Crystal, Space group, Case, Theory, Result
half-Heusler YPdBi, -, "(1 1 1) surface plane, top layer Bi, then Pd and, on the other side, top layer Y, then Pd", r2SCAN, mean surface excess energy per unit area 1.43 J m⁻²; azimuthally averaged mean surface stress (tensile > 0) 0.8 N/m
Gd3In5O12, "Ia-3d, #230", -, r2SCAN, saturation magnetization 0.87 T